Calculations on tetragonal LaNbS4 [I41/a] with TM yield a volume of the conventional unit cell (Z = 4) of 589.9 Å³.

Calculations on orthorhombic AlInPSb [Pmm2] with HSE06 yield a volume of the conventional unit cell of 216.4 Å³ and a number of formula units Z of 2.

Calculations on pilsenite (Bi4Te3) [R-3m] with LDA yield a volume of the conventional unit cell (hexagonal axes, 21 atoms) of 699.5 Å³ and a volume per atom of 33.31 Å³.

Calculations on rhombohedral Co2Fe2In [R-3m] with PBEsol yield a volume of the conventional unit cell (hexagonal axes) of 187.2 Å³ and a number of formula units Z of 3.

With r²SCAN, we obtain for tetragonal AlOsReSi2 [I4mm] a volume of the conventional unit cell (10 atoms) of 132.1 Å³.

With MACE-MPA-0+D3(BJ) (machine-learned potential), we obtain for trigonal HfS4Zr [P-3m1] a volume of the conventional unit cell of 262.1 Å³, a number of formula units Z of 2 and a volume per atom of 21.84 Å³.

With HSE06, we obtain for cubic AgAlHfPd [F-43m] a volume of the conventional unit cell (16 atoms) of 272.1 Å³.

With r²SCAN, we obtain for monoclinic Ag2Ba5Pd [C2/c] a volume of the conventional unit cell (Z = 4) of 1366 Å³.